At the r²SCAN+rVV10 level, Ga8Li19C48 (space group P-3m1) shows a flatness of the Wulff construction of 8.37, an area fraction of the dominant facet family in the Wulff shape of 82 %, a weighted surface energy γ̄ (Wulff shape) of 0.58 J m-2 and an equilibrium morphology sphericity of 0.48.